Computed values

Compound & Theory & Remark & Result \\
\hline
germanium/Al$_{0.6875}$Ga$_{0.3125}$P$_{0.8125}$Sb$_{0.1875}$ heterojunction, pseudomorphic on Ge(110) & HSE06 + SOC & this method failed a lab check: barrier for electrons & CBO (second layer relative to the first layer) -0.049 eV \\
gallium arsenide/In$_{0.1875}$Al$_{0.1875}$Ga$_{0.625}$As heterojunction, pseudomorphic on GaAs(001) & HSE06 + SOC & - & CBO (second layer relative to the first layer) 0.00523 eV; VBO (first layer relative to the second layer) 0.0264 eV; calculated band gap of the first layer 1.30 eV; calculated band gap of the second layer 1.34 eV \\
In$_{0.375}$Al$_{0.625}$As$_{0.625}$Sb$_{0.375}$/In$_{0.4375}$Al$_{0.5625}$As$_{0.6875}$Sb$_{0.3125}$ heterojunction, pseudomorphic on In$_{0.125}$Al$_{0.875}$Sb(001) & HSE06 + SOC & - & CBO (second layer relative to the first layer) -0.110 eV; VBO (first layer relative to the second layer) -0.0318 eV; calculated band gap of the first layer 0.940 eV; calculated band gap of the second layer 0.799 eV \\
GaAsSb (Sb fraction 0.5)/InAlAs (In fraction 0.9375) heterojunction, pseudomorphic on InAs(001) & HSE06 + SOC & - & CBO (second layer relative to the first layer) -0.371 eV; VBO (first layer relative to the second layer) 0.466 eV; calculated band gap of the first layer 0.299 eV; calculated band gap of the second layer 0.394 eV \\
InAsP (P fraction 0.375)/InAsP (P fraction 0.875) heterojunction, pseudomorphic on InP(001) & HSE06 + SOC & - & CBO (second layer relative to the first layer) 0.235 eV; VBO (first layer relative to the second layer) 0.303 eV; calculated band gap of the first layer 0.697 eV; calculated band gap of the second layer 1.23 eV \\
In0.25Al0.75As/Al0.25Ga0.75As on GaAs(001) & HSE06 + SOC & - & CBO (second layer relative to the first layer) 0.00930 eV; VBO (first layer relative to the second layer) -0.177 eV; calculated band gap of the first layer 1.79 eV; calculated band gap of the second layer 1.62 eV \\
β-(Al0.125Ga0.875)2O3/β-(Al0.625Ga0.375)2O3 heterojunction, pseudomorphic on β-(Al0.625Ga0.375)2O3(001) & a dielectric-dependent hybrid + SOC & - & CBO (second layer relative to the first layer) 1.03 eV; calculated band gap of the first layer 5.49 eV; calculated band gap of the second layer 6.70 eV \\
In$_{0.25}$Ga$_{0.75}$As$_{0.4375}$P$_{0.5625}$/aluminum phosphide heterojunction, pseudomorphic on GaAs(001) & HSE06 + SOC & - & CBO (second layer relative to the first layer) -0.381 eV; VBO (first layer relative to the second layer) 0.669 eV; calculated band gap of the first layer 1.60 eV; calculated band gap of the second layer 1.89 eV \\
InGaAs (In fraction 0.625)/In$_{0.4375}$Al$_{0.3125}$Ga$_{0.25}$As$_{0.625}$Sb$_{0.375}$ heterojunction, pseudomorphic on InP(001) & HSE06 + SOC & - & CBO (second layer relative to the first layer) 0.588 eV; VBO (first layer relative to the second layer) -0.244 eV; calculated band gap of the first layer 0.536 eV; calculated band gap of the second layer 0.880 eV \\
AlGaSb (Al fraction 0.5)/InPSb (Sb fraction 0.375) heterojunction, pseudomorphic on InAs(001) & HSE06 + SOC & - & CBO (second layer relative to the first layer) -0.850 eV; VBO (first layer relative to the second layer) 0.203 eV; calculated band gap of the first layer 1.177 eV; calculated band gap of the second layer 0.531 eV \\
β-Ga$_{2}$O$_{3}$/β-Al$_{0.5}$In$_{0.25}$Ga$_{1.25}$O$_{3}$ heterojunction, pseudomorphic on β-Ga$_{2}$O$_{3}$(010) & a dielectric-dependent hybrid + SOC & - & CBO (second layer relative to the first layer) 0.230 eV; calculated band gap of the first layer 5.041 eV; calculated band gap of the second layer 5.172 eV \\
InGaSb (In fraction 0.0625)/AlGaSb (Al fraction 0.25) heterojunction, pseudomorphic on GaSb(001) & HSE06 + SOC & - & CBO (second layer relative to the first layer) 0.247 eV; VBO (first layer relative to the second layer) 0.134 eV; calculated band gap of the first layer 0.499 eV; calculated band gap of the second layer 0.880 eV \\
In$_{0.5625}$Al$_{0.1875}$Ga$_{0.25}$As/AlAsSb (Sb fraction 0.125) heterojunction, pseudomorphic on InP(001) & HSE06 + SOC & - & CBO (second layer relative to the first layer) 0.516 eV; VBO (first layer relative to the second layer) 0.139 eV; calculated band gap of the first layer 0.882 eV; calculated band gap of the second layer 1.54 eV \\
Cd$_{0.875}$Mg$_{0.125}$S$_{0.8125}$Se$_{0.1875}$/CdS$_{0.25}$Se$_{0.6875}$Te$_{0.0625}$ heterojunction, pseudomorphic on ZnTe(001) & HSE06 + SOC & - & CBO (second layer relative to the first layer) -0.210 eV; VBO (first layer relative to the second layer) -0.390 eV; calculated band gap of the first layer 1.991 eV; calculated band gap of the second layer 1.391 eV \\
aluminum antimonide/InGaSb (In fraction 0.25) heterojunction, pseudomorphic on InP$_{0.4375}$Sb$_{0.5625}$(001) & HSE06 + SOC & - & CBO (second layer relative to the first layer) -0.687 eV; VBO (first layer relative to the second layer) -0.448 eV; calculated band gap of the first layer 1.397 eV; calculated band gap of the second layer 0.261 eV \\
La0.5Y0.5Al0.5Ga0.5O3/AgNbO3 on LSAT(001) & a dielectric-dependent hybrid + SOC & this method failed a lab check: barrier for electrons & CBO (second layer relative to the first layer) -3.787 eV \\